1. MoTa₄ (space group I4/m, no. 87): PBEsol+DMFT electronic heat capacity coefficient 13.140 mJ/(mol K²)
2. Sc₂La₂Si₂O (space group I4/mmm, no. 139): r2SCAN energy above the hull (EAH) 0.0 meV atom⁻¹, cohesive energy of the solid 5.58 eV atom⁻¹, DOS(EF) 0.41 per eV per atom, unenhanced Sommerfeld coefficient γ 6.86 mJ/(mol K²), density ρ 4.82 g/cm^3
3. Rh₃Co₂Ru₃ (space group Pmm2, no. 25): PBEsol+DMFT electronic heat capacity coefficient 40.832 mJ/(mol K²)
4. CoMnTi₂ (space group P4/mmm, no. 123): r2SCAN energy above the hull (EAH) 23 meV atom⁻¹, cohesive energy of the solid 4.60 eV atom⁻¹, DOS(EF) 0.41 per eV per atom, unenhanced Sommerfeld coefficient γ 3.92 mJ/(mol K²), density ρ 6.70 g/cm^3
5. Pt₂Mg₃Y (space group Pmc2₁, no. 26): r2SCAN energy above the hull (EAH) 1 meV atom⁻¹, cohesive energy of the solid 4.31 eV atom⁻¹, DOS(EF) 0.45 per eV per atom, unenhanced Sommerfeld coefficient γ 6.36 mJ/(mol K²), density ρ 7.70 g/cm^3, formation energy with SOC -0.851 eV atom⁻¹
6. Pt₃Rh₃Ta₂ (space group Pmmm, no. 47): r2SCAN energy above the hull (EAH) 5 meV atom⁻¹, cohesive energy of the solid 6.89 eV atom⁻¹, DOS(EF) 0.48 per eV per atom, unenhanced Sommerfeld coefficient γ 9.04 mJ/(mol K²), density ρ 17.4 g/cm^3, formation energy with SOC -0.729 eV atom⁻¹
7. GaZnLa (space group P6₃mc, no. 186): r2SCAN energy above the hull (EAH) 0.0 meV atom⁻¹, cohesive energy of the solid 3.37 eV atom⁻¹, DOS(EF) 0.09 per eV per atom, unenhanced Sommerfeld coefficient γ 0.63 mJ/(mol K²), density ρ 6.55 g/cm^3
8. LuCrO3 (space group Pnma): r2SCAN+U vibrational entropy at 50 K 6.0 J/(mol K), vibrational entropy at 100 K 22.0 J/(mol K), vibrational entropy at 200 K 58.5 J/(mol K), vibrational entropy at 298 K 92.0 J/(mol K), vibrational entropy at 600 K 166.5 J/(mol K), vibrational entropy at 1000 K 227.0 J/(mol K)
9. RuMo₃B₃ (space group Cmcm, no. 63): r2SCAN energy above the hull (EAH) 46 meV atom⁻¹, cohesive energy of the solid 6.37 eV atom⁻¹, DOS(EF) 0.54 per eV per atom, unenhanced Sommerfeld coefficient γ 8.89 mJ/(mol K²), density ρ 9.17 g/cm^3
10. GaSc₅N₆ (space group P2/m, no. 10): PET-OMAD-S (machine-learned potential) wavenumber of the lowest-lying optical phonon at the Brillouin zone centre (negative if imaginary) 101.8 cm⁻¹, mean linear expansion coefficient α at 300 K 10.19 ×10⁻⁶ K⁻¹, thermodynamic Grüneisen parameter γth at 300 K 2.066, Cp(300 K) 232.9 J/(mol K), S_298.15 199.8 J/(mol K)
11. Co3Si (space group Cmcm): PBEsol+DMFT electronic heat capacity coefficient 48.32 mJ/(mol K²)
12. scandium oxide (Sc2O3) (space group R3̄, no. 148): r2SCAN wavenumber of the lowest-lying optical phonon at the Brillouin zone centre (negative if imaginary) 195.0 cm⁻¹, mean linear expansion coefficient α at 300 K 5.630 ×10⁻⁶ K⁻¹, thermodynamic Grüneisen parameter γth at 300 K 0.971, Cp(300 K) 95.35 J/(mol K), S_298.15 80.40 J/(mol K) [measured: Sc2O3 (Ia-3): linear thermal expansion coefficient 6.6 10⁻⁶/K (293 K), standard entropy 77 J/(mol K) (298 K); Sc2O3 (cubic, Ia-3): heat capacity 94 J/(mol K)]
13. barium bromapatite (Ba₅(PO₄)₃Br): r2SCAN constant-volume heat capacity at 50 K 122 J/(mol K), constant-volume heat capacity at 100 K 231 J/(mol K), constant-volume heat capacity at 200 K 328 J/(mol K), constant-volume heat capacity at 298 K 386 J/(mol K), constant-volume heat capacity at 600 K 470 J/(mol K), constant-volume heat capacity at 1000 K 502 J/(mol K)
14. Y3Al2Ge4 (space group C2/m): r2SCAN energy above the hull (EAH) 0.0 meV atom⁻¹, cohesive energy of the solid 4.63 eV atom⁻¹, DOS(EF) 0.37 per eV per atom, unenhanced Sommerfeld coefficient γ 7.74 mJ/(mol K²), density ρ 5.22 g/cm^3
15. amorphous Ti45Zn31Ba15Ta9 oxide: r2SCAN+rVV10 (remark: a learned potential made the glass) S_vib(300 K) 2.53 k_B per atom, E_ZPE 66.5 meV atom⁻¹
16. Ga₃ZnLa₃Ge₂ (space group P6̄2m, no. 189): r2SCAN energy above the hull (EAH) 152 meV atom⁻¹, cohesive energy of the solid 3.96 eV atom⁻¹, DOS(EF) 0.27 per eV per atom, unenhanced Sommerfeld coefficient γ 5.67 mJ/(mol K²), density ρ 6.72 g/cm^3